DFT results

the Ti-Fe-Ni compound TiFe2Ni9 (space group P4/mmm) was studied in r2SCAN, where its saturation magnetisation μ_0M_s equals 0.95 T and its spin polarisation at the Fermi level equals -61 %. Within r2SCAN+rVV10, Cs4NpBr7 (cesium neptunium bromide) (space group C2/m) is found to have a saturation magnetisation μ_0M_s of 0.089 T.